compound	symmetry	case	theory	remark	result
beta-gold monoselenide	-	-	HSE06+SOC	-	intrinsic Seebeck coefficient at 300 K -105 uV/K; intrinsic Seebeck coefficient at 600 K -75 uV/K; intrinsic Seebeck coefficient at 900 K -63 uV/K
monoclinic Al2Ga4O9	C2/m	-	r²SCAN	-	compression modulus 190 GPa
orthorhombic NiAgF3	Pnma	at 300 kelvin	r²SCAN+U	-	frequency ω at which the normalized cumulative κL of 100 nm grains reaches 50% 67 cm^-1; frequency ω at which the normalized cumulative κL of 100 nm grains reaches 90% 381 cm^-1
TbNiZn	P-62m	-	r²SCAN	-	stiffness matrix element C11 133 GPa; stiffness matrix element C12 69.6 GPa; stiffness matrix element C13 80.6 GPa; stiffness matrix element C33 127 GPa; stiffness matrix element C44 40.8 GPa
tetragonal PdYAs2(100) surface	P4/nmm	thickness t = 12.0 Å	r²SCAN	-	work function φ 4.12 eV
tetragonal Co4Mn3Ge	I4/mmm	-	GGA-PBEsol	-	polycrystalline transverse sound velocity 3.539 km/s; Debye temperature from elastic constants 525.4 K
monoclinic Pt2ZnRb2O6	C2/m	-	r²SCAN	-	me* (16° from [10−1]) 1.1 m_0; electron effective mass along the b axis 1.5 m_0; me* (5° from [101]) 6.3 m_0
amorphous In12Te71S11Se6	-	-	r²SCAN+rVV10	a learned potential made the glass; the alloy has partly unmixed	constant-volume specific heat (harmonic approximation, 500 K) 0.219 J/g·K; constant-volume specific heat (harmonic approximation, 600 K) 0.220 J/g·K
rhombohedral InBi3Ag4S8	R-3m	-	HSE06+SOC	-	intrinsic carrier concentration at 300 K 1.8e+18 per cm³; intrinsic carrier concentration at 600 K 1e+19 per cm³; intrinsic carrier concentration at 900 K 2.5e+19 per cm³
trigonal Pt2Co4Ba	P-3	-	r²SCAN	-	formation energy per atom -0.28 eV/atom
monoclinic silver dimolybdate	-	-	r²SCAN	-	splitting of the top two valence bands 0.00 eV
orthorhombic NiMo3Ti4	Pmmm	-	r²SCAN	-	closest Ti–Mo contact distance 2.63 Å; closest Ti–Ni contact distance 2.63 Å
rhombohedral FeV3Zr2	R-3m	-	r²SCAN	-	compression modulus 117 GPa
merwinite (tricalcium magnesium disilicate)	-	(100) surface	r²SCAN	-	VBM depth below vacuum 6.50 eV
tetragonal Ta2HfN	P4/nmm	-	HSE	-	V/N 15.1 Å³/atom
NaPrTiO4	P4/nmm	electrons	HSE	-	thermopower at 300 K for a doping level of 1e+18 cm⁻³ -561 uV/K; thermopower at 300 K for a doping level of 1e+19 cm⁻³ -363 uV/K; thermopower at 300 K for a doping level of 1e+20 cm⁻³ -166 uV/K; thermopower at 300 K for a doping level of 1e+21 cm⁻³ -26 uV/K